Simulation summary

Q: What does PBEsol give for hexagonal titanium diboride?
A: The lowest optical phonon at the zone centre (negative if imaginary) is 526.0 cm⁻¹, the electron-phonon coupling constant λ is 0.115 and the electrons' mean free path at 300 K is 41.09 nm.

Q: What does r2SCAN give for orthorhombic ThVS$_{3}$ (Pnma)?
A: The volume is 20.5 Å³ per atom.

Task: estimate the PBEsol on HSE06 bands + spin-orbit coupling result for hexagonal boron nitride (P$\bar{6}$m2) (at 3 GPa).
Answer: electron mobility at 300 K (mean over directions) 25.51 cm²/(V s), electron mobility at 300 K (in the basal plane) 35.56 cm²/(V s), electron mobility at 300 K (along c) 5.404 cm²/(V s), hole mobility at 300 K (mean over directions) 63.83 cm²/(V s), hole mobility at 300 K (in the basal plane) 90.04 cm²/(V s) and hole mobility at 300 K (along c) 11.41 cm²/(V s)
Measurements on BN (cubic, F-43m) find a hole mobility of 500 cm²/(V s) (5e+18 carriers per cm³, Hall mobility, p-type) and a hole mobility of 500 cm²/(V s) (300 K, p-type, acceptor concentration 5e18 cm-3). Measurements on BN (cubic, F-43m) at ambient pressure find an electron mobility of 200 cm²/(V s) (300 K). Measurements on BN (zincblende, F-43m) find an electron mobility of 200 cm²/(V s) (n-type, highest achieved, donor density 6e16 cm-3).

Task: estimate the PBEsol result for tetragonal HfZrN$_{2}$ (P4/nmm).
Answer: lowest optical phonon at the zone centre (negative if imaginary) 115.6 cm⁻¹, resistivity from phonons at 300 K (in the basal plane) 11.82 μΩ cm, resistivity from phonons at 300 K (along c) 13.58 μΩ cm, electron-phonon coupling constant λ 0.699 and electrons' mean free path at 300 K 5.889 nm